Simulation summary

orthorhombic ZnCu$_2$SiSe$_2$Te$_2$ (space group Fmm2); r2SCAN; cell volume (32 atoms) 761.7 Å³
rhombohedral HfSi$_5$N$_8$ (space group R$\bar{3}$m); GFN1-xTB (tight binding); volume of the conventional unit cell (hexagonal axes, 42 atoms) 395.4 Å³; volume per atom 9.413 Å³